Computed values

AsBr₅Rb₂ [I4mm, No. 107] was studied in GGA-PBEsol, where its volume of the conventional unit cell equals 569.6 Å³ and its number of formula units Z equals 2.
InN₃Ti₃ [P4/nmm, No. 129] was studied in r²SCAN, where its volume of the conventional unit cell equals 170.8 Å³, its number of formula units Z equals 2 and its volume per atom equals 12.20 Å³.